Calculations on Br6Li2U (C2/m) with r2SCAN+U yield a number of electrons in occupied 6d states per U atom of 2.2, a number of electrons in occupied 5f states per U atom of 2.8, a U 5f-band center vs. VBM (occupied states) of -0.73 eV, a number of electrons in occupied 4p states per Br atom of 5.4 and a Br 4p-band center vs. VBM (occupied states) of -1.87 eV. With r²SCAN, we obtain for AgCu2Sr (R3m) a number of electrons in occupied 3d states per Cu atom of 9.8, a band center ε_3d − EF of occupied Cu states of -2.73 eV, a number of electrons in occupied 4d states per Ag atom of 9.9 and a band center ε_4d − EF of occupied Ag states of -5.30 eV.